First-principles data

Within PBEsol+DMFT, the Ni-Cu compound Ni7Cu2 in C2/m, no. 12 is found to have a max. long-lived d moment (PM state) of 0.315 Bohr magnetons, a largest instantaneous d-shell magnetic moment of 1.027 Bohr magnetons and a quasiparticle mass enhancement of 2.253.